First-principles data

| crystal | symmetry | method | energy above the hull (EAH) [meV/atom] | cohesive energy (E_coh) [eV per atom] | mass per unit volume [g cm⁻³] |
|---|---|---|---|---|---|
| ordered Sr₀.₅Ca₀.₅AlSiN₃ | P1 | DFT (r2SCAN) | 12 | 5.58 | 3.71 |
| Ce₂PH₂Cl | P3̄m1 | DFT (r2SCAN) | 16 | 4.36 | 5.26 |